First-principles data

Formula; Space group; Functional; Result
YZnF6; Fm-3m; DFT-r2SCAN; "imaginary dielectric function ε_2 (interband only) at 3 eV 1.2; imaginary dielectric function ε_2 (interband only) at 5 eV 0.00"
La4Ag3Au; P4/mmm; DFT-r2SCAN; "imaginary dielectric function ε_2 (interband only) at 3 eV 6.1; imaginary dielectric function ε_2 (interband only) at 5 eV 7.1"
La3CoAl3Ge2; P-62m; DFT-r2SCAN; "mean Bader effective charge Q_B of La 1.33 e; mean Bader effective charge Q_B of Co -1.48 e; mean Bader effective charge Q_B of Al 0.30 e; mean Bader effective charge Q_B of Ge -1.70 e"
Ag3PdF8; C222; DFT-r2SCAN; DOS at E_F 0.47 per eV per atom
bismuth tungsten oxide; C2/m; r²SCAN shifted to the HSE06 gap; "refractive index (589 nm, 30° from c) 2.47; refractive index n at 42° from [100] (λ = 589 nm) 2.52; refractive index n along [010] at λ = 589 nm 2.57"
MnGa2Br4Cl4; C2/m; r²SCAN+U+rVV10; conduction-band effective mass 0.60 m_0
K2AlHF4; P4/mmm; DFT-r2SCAN; conduction-band effective mass 1.80 m_0
BaY2MnS5; I4/mcm; DFT-r2SCAN; conduction-band effective mass 0.57 m_0